Computed values

When orthorhombic Hf3NSi (Cmcm) is calculated with r²SCAN, the absorptive part ε_2 of the interband dielectric function averaged from 800 to 2500 nm is 31. When tetragonal Al2Ca4N (I4_1/amd) is calculated with r²SCAN, the absorptive part ε_2 of the interband dielectric function averaged from 800 to 2500 nm is 12. We ran r²SCAN on monoclinic CrV3W (C2/m) and found that its absorptive part ε_2 of the interband dielectric function averaged from 800 to 2500 nm is 32. We ran r²SCAN on orthorhombic Al6Sc5Y (Immm) and found that its absorptive part ε_2 of the interband dielectric function averaged from 800 to 2500 nm is 21. We ran r²SCAN on V3Cr8Al (P3m1) and found that its absorptive part ε_2 of the interband dielectric function averaged from 800 to 2500 nm is 55. When monoclinic Al2Au6Sn (C2/m) is calculated with r²SCAN, the absorptive part ε_2 of the interband dielectric function averaged from 800 to 2500 nm is 51. We ran r²SCAN on orthorhombic RuSiY (Pnma) and found that its absorptive part ε_2 of the interband dielectric function averaged from 800 to 2500 nm is 27. When trigonal Cu2Pt3 (P-3m1) is calculated with r²SCAN, the absorptive part ε_2 of the interband dielectric function averaged from 800 to 2500 nm is 45. We ran r²SCAN on Hf5TiC5 (C2/m) and found that its absorptive part ε_2 of the interband dielectric function averaged from 800 to 2500 nm is 20. When hexagonal RuSb2Sc6 (P-62m) is calculated with r²SCAN, the absorptive part ε_2 of the interband dielectric function averaged from 800 to 2500 nm is 33. We ran r²SCAN on rhombohedral AgAl3Zr2 (R-3m) and found that its absorptive part ε_2 of the interband dielectric function averaged from 800 to 2500 nm is 32. When hexagonal Al3Hf3NiZn2 (P-62m) is calculated with r²SCAN, the absorptive part ε_2 of the interband dielectric function averaged from 800 to 2500 nm is 28. We ran r²SCAN on orthorhombic Ge4HfNi4Sc2 (Immm) and found that its absorptive part ε_2 of the interband dielectric function averaged from 800 to 2500 nm is 28. When IrInSn2 (Cmcm) is calculated with r²SCAN, the absorptive part ε_2 of the interband dielectric function averaged from 800 to 2500 nm is 27. We ran r²SCAN on Mo12NiSi3 (Pmmm) and found that its absorptive part ε_2 of the interband dielectric function averaged from 800 to 2500 nm is 61. When Mg3Au4Ga (P4/mmm) is calculated with r²SCAN, the absorptive part ε_2 of the interband dielectric function averaged from 800 to 2500 nm is 43.